First-principles data

K2Y2USe6 (C2/m) / r2SCAN+rVV10 / electron density of states mass 11 m_e / effective density of conduction states at 300 K 9e+20 per cm³ / distance to the next conduction band of its spin 0.14 eV / hole mass 14 m_e / hole density of states mass 8.1 m_e / effective density of valence states at 300 K 5.8e+20 per cm³
CdCo3P8O24 (C2) / r2SCAN+U / volume 12 Å³/atom
α-triphosphorus pentanitride (C2/c), positive charge carriers (holes) / HSE06 + spin-orbit coupling / Seebeck coefficient at 900 K (doping 1e+18 per cm³) 668 μV/K / Seebeck coefficient at 900 K (doping 1e+19 per cm³) 470 μV/K / Seebeck coefficient at 900 K (doping 1e+20 per cm³) 279 μV/K
thulium disilicate (C2/m), for T = 300 K / r2SCAN meta-GGA / frequency below which heat is carried (50%) 60 cm-1 / frequency below which heat is carried (90%) 170 cm-1